DFT results

At the DFT (r2SCAN) level, tetragonal ZrHfC₂ [P4/mmm] shows a volume of the conventional unit cell of 51.12 Å³ and a number of formula units Z of 1. At the DFT (PBE) level, MgZn3O4 [Amm2] shows a volume of the conventional unit cell of 205.5 Å³ and a number of formula units Z of 2. At the TPSS level, tetragonal PbTiO3 [P4mm] shows a volume of the conventional unit cell of 62.37 Å³ and a number of formula units Z of 1. At the EAM (force field) level, Ni5CuAl6 [Cmmm] shows a volume of the conventional unit cell of 321.3 Å³ and a number of atoms in the cell of 24. According to DFT (r2SCAN), rhombohedral Ca₃WO₆ [R3] has a volume of the conventional unit cell (hexagonal axes) of 399.0 Å³, a number of atoms in the cell of 30 and a volume per atom of 13.30 Å³. At the r2SCAN+rVV10 level, monoclinic NdS₂ [P2₁/c] shows a volume of the conventional unit cell (12 atoms) of 262.4 Å³. According to DFT (r2SCAN), Zn6Mn5Ge3N14 [P3] has a volume of the conventional unit cell of 317.2 Å³ and a number of formula units Z of 1. According to optB88-vdW, hexagonal NbWMo₂S₈ [P-6m2] has a volume of the conventional unit cell of 222.7 Å³ and a number of atoms in the cell of 12. According to r2SCAN+rVV10, tetragonal Ag₂BaSiS₄ [I-42m] has a volume of the conventional unit cell of 361.9 Å³, a number of atoms in the cell of 16 and a volume per atom of 22.62 Å³. According to PET-OMat-S (machine-learned potential), hexagonal TiN [P-6m2] has a volume of the conventional unit cell (2 atoms) of 19.73 Å³. At the DFT-LDA level, monoclinic Ga₅Sb₃As₂ [C2] shows a volume of the conventional unit cell of 507.4 Å³ and a number of formula units Z of 2. According to DFT (PBEsol), monoclinic Nb₃WPt₄Si₄ [Pm] has a volume of the conventional unit cell of 178.0 Å³ and a number of atoms in the cell of 12.